Computed values

CaTaO2N (Pmc21), valence-band holes by r2SCAN + SOC -> highest power factor over relaxation time (300 K) 23 ×10¹⁰ W/(m K² s), highest power factor over relaxation time (600 K) 38 ×10¹⁰ W/(m K² s), highest power factor over relaxation time (900 K) 52 ×10¹⁰ W/(m K² s)
β-HfNBr (R-3m), electrons by HSE06 + SOC -> highest power factor over relaxation time (300 K) 13 ×10¹⁰ W/(m K² s), highest power factor over relaxation time (600 K) 25 ×10¹⁰ W/(m K² s), highest power factor over relaxation time (900 K) 38 ×10¹⁰ W/(m K² s)